We ran phonons alone in r2SCAN, at 300 K on NiRhBe2 in Fm-3m, #225 and found that its r2SCAN electron mean free path at room temperature, including any spin-orbit correction is 25.8 nm and its phonon-limited electrical resistivity at room temperature (r2SCAN, including any spin-orbit correction) is 3.80 micro-ohm cm.
When Sc2InN in P63/mmc is calculated with phonons alone in r2SCAN, at 300 K, the r2SCAN electron mean free path at room temperature, including any spin-orbit correction is 6.6 nm and the phonon contribution to the electrical resistivity at room temperature is 21.63 micro-ohm cm.
We ran the Boltzmann equation for a metal (on r2SCAN's electron-phonon coupling, with PBEsol's spin-orbit correction) on ordered Hf0.25Zr0.75N in R-3m, #166 and found that its r2SCAN electron mean free path at room temperature, including any spin-orbit correction is 4.6 nm, its phonon-limited electrical resistivity at room temperature (r2SCAN, including any spin-orbit correction) is 17.46 micro-ohm cm, its ρ(300 K) for 8 nm × 8 nm wire (r2SCAN, SOC-corrected where applicable) is 25.6 micro-ohm cm, its Drude relaxation time at room temperature (r2SCAN, with any spin-orbit correction) is 4.4 fs, its resistivity anisotropy ρ_max/ρ_min is 1.14 and its e-ph-limited resistivity at room temperature, minimised over current direction is 16.77 micro-ohm cm.